Simulation summary

1. Ti2Pt2Ni2InAl in P-4m2: MACE-MPA-0 (machine-learned potential) frequency of the lowest Γ-point optical mode (negative values denote imaginary frequencies) 67.10 1/cm
2. C9H8N2O7 in Fdd2: r2SCAN+rVV10 hole eff. mass (b direction) 8.2 m_e, hole effective mass along the c axis 25 m_e, hole mass along the a-axis 39 m_e